Simulation summary

Formula & Symmetry & Case & Method & Remark & Result & measured \\
\hline
C7H13BCl3NTi & P21 & - & r2SCAN+rVV10 & - & calculated min. direct gap 2.03 eV & - \\
Rb2Li14Pb3O14 & Immm & holes & r2SCAN with spin–orbit coupling & - & (S²σ/τ)_max at room temperature 11 ×10¹⁰ W/(m K² s); (S²σ/τ)_max at T = 600 K 20 ×10¹⁰ W/(m K² s); (S²σ/τ)_max at T = 900 K 22 ×10¹⁰ W/(m K² s) & - \\
Ca2 Cu2 Sr1 & P4/mbm, tetragonal & - & r²SCAN & - & Ca quadrupolar coupling magnitude 1.94 MHz; position of the highest-frequency peak in the calcium NQR spectrum 0.412 MHz; principal component of the electric field gradient at the copper site -2.50 ×10²¹ V/m²; Cu quadrupolar asymmetry parameter ηQ 0.58; Cu quadrupolar coupling magnitude 13.3 MHz; position of the highest-frequency peak in the copper NQR spectrum 6.99 MHz & - \\
AlB2-type TiB2 & - & substitutional Ir on the Ti site (IrTi), 1/8 substitution & optB88-vdW & - & D(E) averaged from about 0.4 eV below to about 0.4 eV above EF 0.246 states/eV per atom & - \\
Br12 Ca1 Sr5 & C2/m, monoclinic & - & r2SCAN+rVV10 & - & formation energy relative to the convex hull 53 meV atom⁻¹; cohesive energy 4.00 eV per atom; crystallographic density Dx 3.72 g/cm^3 & - \\
Ag9 Au2 La3 & Immm, orthorhombic & - & r²SCAN & - & colour parameter L* 82; redness (a*) -1; CIE b* 11; chroma (C*ab) 11 & - \\
B1 Na1 O8 S2 & P2/c, monoclinic & - & r²SCAN & - & conduction-band density-of-states effective mass 0.59 m0; CB effective density of states at room temperature 1.2e+19 per cm³; CB1–CB2 separation 1.27 eV; hole effective mass 5.5 m0; mdh* 4.7 m0; valence band effective density of states Nv at room temperature 2.5e+20 per cm³ & - \\
Ag2 Br6 Li1 Rh1 & R3, rhombohedral & - & r2SCAN+rVV10 & - & mean atomic volume 25.1 Å3/atom & - \\
As1 Be1 Ge1 P1 & I212121, orthorhombic & conduction electrons & r2SCAN with spin–orbit coupling & The undoped crystal's own electrons and holes change the coefficient by 10 μV/K or more up to 10¹⁸ per cm³ at 900 K, and the second set's often at heavier doping and lower temperature too. Those values hang on the gap, and on giving electrons and holes the same relaxation time. r2SCAN usually makes a gap too narrow. HSE06 gives these bands a gap of 1.32 eV & (S²σ/τ)_max at room temperature 6.5 ×10¹⁰ W/(m K² s); (S²σ/τ)_max at T = 600 K 27 ×10¹⁰ W/(m K² s); (S²σ/τ)_max at T = 900 K 59 ×10¹⁰ W/(m K² s) & - \\
S3 Se1 Zr2 & C2/m, monoclinic & - & HSE06 with spin–orbit coupling & - & undoped Seebeck coefficient at 600 K -209 uV/K; undoped Seebeck coefficient at 900 K -206 uV/K & - \\
Cl1 F2 Na3 & P-3m1, trigonal & - & r²SCAN & doubtful & hole effective mass mh* harmonically averaged over directions 1.182 m0 & - \\
B6 Nb5 & Cmmm, orthorhombic & - & r²SCAN & - & unscreened plasma energy of the conduction electrons 5.05 eV; smallest principal Drude plasma energy ħω_p 4.78 eV; lowest plasmon frequency 22.95 eV; solar energy absorption of an opaque layer 41 %; fraction of daylight transmitted by a 10-nm-thick film 24 %; width of the hyperbolic region 0.00 eV & - \\
Li3TbAs2 & P-3m1 & - & r²SCAN & 4f levels left out & formation energy relative to the convex hull 0.0 meV atom⁻¹; crystallographic density Dx 5.21 g/cm^3 & - \\
La2CoTiO6 & P21/c & at 300 K & r2SCAN+U & - & κL 3.9 W/(m K); lattice thermal conductivity κl in the absence of isotopic disorder 3.9 W/(m K); lattice thermal conductivity κL for 100 nm grains 2.6 W/(m K); phononic thermal diffusivity 1.4 mm²/s; CV 2.72 MJ/(m³ K); heat-capacity-weighted phonon–phonon linewidth in per cent of frequency 3.1 & - \\
Cl8 Li2 Mn1 Sr1 & P-1, triclinic & - & r2SCAN+U+rVV10 shifted to the HSE06 gap & - & calculated absorption onset energy minus bandgap 0.04 eV; direct absorption onset at α = 10 μm⁻¹ 2.40 eV; α_dir(589 nm) 5.9 per μm; ideal solar cell efficiency for a 0.5 μm thick absorber with direct absorption only 26.6 % & - \\
C20H20N4O18Tb2 & P-1, triclinic & - & r2SCAN+rVV10 & - & nearest-neighbour Tb–O distance 2.29 angstrom & - \\
Co1 Mg14 O16 Zn1 & Pmmm, orthorhombic & - & r2SCAN+U & - & spacing between the uppermost valence band and the next one of like spin 0.19 eV & - \\
Ce6 O12 Pu1 & R-3, rhombohedral & - & r2SCAN+U & - & magnetization 0.31 T; degree of spin polarisation at the Fermi energy 100 % & - \\
In2 Li2 Se6 Si1 & Cc, monoclinic & H in an interstitial position (H_i), defect formation energy minimized over growth conditions & r2SCAN+rVV10 with HSE06 band edges & - & formation energy in the +1 charge state with the Fermi level at the valence band maximum 0.07 eV; formation energy in the 0 charge state with the Fermi level at the valence band maximum 2.16 eV; formation energy in the -1 charge state with the Fermi level at the valence band maximum 3.99 eV & - \\
Ba2 Ge1 O4 & P21/c, monoclinic & - & r2SCAN shifted to the HSE06 gap & - & refractive index at 589 nm at 15° to the c axis 1.84; index of refraction at 589 nm along a principal axis tilted 43° from a 1.85; RI at 589 nm (along b) 1.88 & Ba2 Ge1 O4 (orthorhombic, Pnma): refractive index = 1.87 (at 589 nm, greatest principal value) \\
Ag1 Al1 Ti1 & Imma, orthorhombic & - & r²SCAN & - & magnetic moment 0.48 μB/atom & - \\
In2 Mg1 S4 & Pnma, orthorhombic & - & r²SCAN & - & formation enthalpy -1.02 eV per atom & - \\
Ca5 Pb3 Zn1(11-20) & P63/mcm, hexagonal & 9.4 Å thick film & GGA-PBEsol & - & vacuum work function 3.38 eV & - \\
Ba2 Fe1 S5 Sb1 & Pnma, orthorhombic & - & r2SCAN+rVV10 & - & hole mass along the a-axis 5.7 m0; mh* (∥ b) 9.7 m0; hole eff. mass (c direction) 35 m0 & - \\
Ge1 H3 Na1 & P21/m, monoclinic & - & r²SCAN & - & static εr 8.8 & - \\
Ge1 Nb1 Ni1(210) & Pnma, orthorhombic & Ge-terminated, with Nb beneath & r²SCAN & - & azimuthally averaged tensile surface stress 3.1 N/m & - \\
Ca1 Co2 & Fd-3m, cubic & - & r²SCAN & - & formation enthalpy 0.18 eV per atom & - \\
Nb2 Ta1 Ti1 & P4/mmm, tetragonal & - & r²SCAN & - & ⟨q_Bader⟩(Ti) 0.89 e; ⟨q_Bader⟩(Ta) -0.38 e; ⟨q_Bader⟩(Nb) -0.25 e & - \\
Ag5 F8 Na1 & C2, monoclinic & - & r2SCAN shifted to the HSE06 gap & - & static index of refraction (electronic only) 2.35; clamped-ion dielectric permittivity ε(∞) 5.53; refractive index n (λ = 589 nm) 2.40; zero-frequency electronic birefringence Δn(0) 0.790; optical birefringence at 589 nm 2.182; direct absorption onset at α = 1 μm⁻¹ 1.69 eV & - \\
Pd2Te3S & P63/mmc & - & r2SCAN+rVV10 & - & bulk modulus B0 70 GPa & - \\
Ga1 In1 O6 Sc2 & R3, rhombohedral & R3 ordered phase, 67% dissimilar pairs & r²SCAN & - & electron effective mass 0.44 m0 & - \\
Ge2 Lu1 Ni1 & Immm, orthorhombic & - & r²SCAN & - & principal component of the electric field gradient at the nickel site 2.07 ×10²¹ V/m²; Ni quadrupolar asymmetry parameter ηQ 0.67; Ni quadrupolar coupling magnitude 8.11 MHz; position of the highest-frequency peak in the nickel NQR spectrum 4.35 MHz & - \\